Computed values

We ran r2SCAN on Pd₂AuGa intermetallic (P4/mmm) and found that its abs. cross section per particle volume (small sphere in water, 400–700 nm) is 14 μm²/μm³ and its abs. cross section per particle volume (small sphere in water, 700–1350 nm) is 2.4 μm²/μm³.

We ran r2SCAN on PdSe₂ (palladium diselenide) (Pnnm) and found that its abs. cross section per particle volume (small sphere in water, 400–700 nm) is 23 μm²/μm³ and its abs. cross section per particle volume (small sphere in water, 700–1350 nm) is 9.8 μm²/μm³.